* hexagonal Ru6Ge2Si in P-6: MACE-MPA-0 (machine-learned potential) volume of the unit cell 129.1 Å³, number of formula units Z 1
* Ba3ScSe4F in I4/mcm: DFT (r2SCAN) conventional cell volume (Z = 4) 1079 Å³, volume per atom 29.96 Å³
* Ta6AuIn in P4/mmm: DFT (r2SCAN) unit cell volume 145.7 Å³, number of atoms in the cell 8, volume per atom 18.21 Å³
* rhombohedral Cd6SeTe5 in R3: MACE-MPA-0+D3(BJ) (machine-learned potential) unit cell volume (hexagonal axes) 1222 Å³, number of atoms in the cell 36
* MoSi2-type Au2Al in I4/mmm: vdW-DF3-opt2 unit cell volume 99.05 Å³, number of atoms in the cell 6
* tetragonal ordered In0.5Ga0.25Al0.25Sb in P-4m2: DFT-PBEsol unit cell volume 252.8 Å³, number of atoms in the cell 8, volume per atom 31.60 Å³
* tetragonal Ba2Zn3SnGe4 in P-4m2: DFT (r2SCAN) conventional cell volume 232.3 Å³, number of formula units Z 1
* monoclinic MnFeO3 in Cc: r2SCAN+U unit cell volume (Z = 4) 204.2 Å³